{"compound": "Tl3BiBr6", "space_group": "P21/c", "method": "r²SCAN+rVV10", "cell volume V [Å³]": 696.8, "number of formula units Z": 2}
{"compound": "K4SSe3", "space_group": "P3m1", "method": "AM05", "volume of the conventional unit cell (8 atoms) [Å³]": 269.0}
{"compound": "ellisite (Tl3AsS3)", "space_group": "R3m", "method": "MS0", "volume of the unit cell (hexagonal axes) [Å³]": 594.8, "number of formula units Z": 3}
{"compound": "CeCoRbS3", "space_group": "Cmcm", "method": "r²SCAN+rVV10", "volume of the unit cell (Z = 4) [Å³]": 614.4}
{"compound": "Co7Ti", "space_group": "P-6m2", "method": "r²SCAN", "volume of the unit cell (8 atoms) [Å³]": 89.04}
{"compound": "CsHoTe3Zn", "space_group": "Cmcm", "method": "MS2", "unit cell volume [Å³]": 862.6, "number of formula units Z": 4}
{"compound": "Bi2C15O15W3", "space_group": "P-1", "method": "vdW-DF3-opt2", "unit-cell volume (Z = 2) [Å³]": 1171}
{"compound": "BaTl4", "space_group": "C2/m", "method": "r²SCAN", "unit cell volume (20 atoms) [Å³]": 646.6}
{"compound": "Au3Co3O8", "space_group": "R32", "method": "GGA-PBEsol", "cell volume V (hexagonal axes) [Å³]": 487.6, "number of formula units Z": 3, "volume per atom [Å³]": 11.61}
{"compound": "Cu5V", "space_group": "Cmmm", "method": "r²SCAN", "remark": "not the ground state", "volume of the conventional unit cell [Å³]": 145.5, "number of formula units Z": 2}
{"compound": "Ba4Pt9Au3", "space_group": "R-3m", "method": "r²SCAN", "unit cell volume (hexagonal axes) [Å³]": 1211, "number of formula units Z": 3, "volume per atom [Å³]": 25.23}
{"compound": "Sb2TiZr", "space_group": "R-3m", "method": "PET-OMat-S (machine-learned potential)", "conventional cell volume (hexagonal axes) [Å³]": 281.9, "number of formula units Z": 3, "volume per atom [Å³]": 23.49}
{"compound": "CdHgSeTe", "space_group": "Pm", "method": "N12", "unit cell volume [Å³]": 255.9, "number of atoms in the cell": 8}
{"compound": "Pt3SrTl2", "space_group": "P6/mmm", "method": "HSEsol+SOC", "cell volume V [Å³]": 125.4, "number of formula units Z": 1}
{"compound": "NaO6Rh3", "space_group": "C2/m", "method": "r²SCAN", "unit cell volume [Å³]": 1309, "number of formula units Z": 10}
{"compound": "Hg2Pt", "space_group": "Fm-3m", "method": "PET-OMat-S (machine-learned potential)", "unit-cell volume (Z = 4) [Å³]": 277.9}
{"compound": "NbCo2Cu", "space_group": "I4/mmm", "method": "MACE-MPA-0 (machine-learned potential)", "unit cell volume (8 atoms) [Å³]": 101.1}
{"compound": "CoO6PdZr", "space_group": "Pc", "method": "r²SCAN+U", "volume of the unit cell [Å³]": 728.6, "number of formula units Z": 8}
{"compound": "MgPd3O7", "space_group": "P-1", "method": "r²SCAN", "unit cell volume (22 atoms) [Å³]": 234.1, "volume per atom [Å³]": 10.64}
{"compound": "AlFePd14", "space_group": "P4/mmm", "method": "r²SCAN", "unit cell volume (16 atoms) [Å³]": 235.0, "volume per atom [Å³]": 14.69}
{"compound": "AgCl3Sn", "space_group": "R-3", "method": "HSE", "cell volume (hexagonal axes) [Å³]": 856.4, "number of atoms in the cell": 30, "volume per atom [Å³]": 28.55}
{"compound": "GaSi3", "space_group": "P-3m1", "method": "r²SCAN", "volume of the conventional unit cell (Z = 20) [Å³]": 1634}
{"compound": "GePt2Si", "space_group": "Pmc2_1", "method": "GGA-PBEsol", "unit cell volume [Å³]": 124.0, "number of formula units Z": 2}
{"compound": "Mo3Nb4W2", "space_group": "P-3m1", "method": "r²SCAN", "unit cell volume [Å³]": 149.9, "number of atoms in the cell": 9}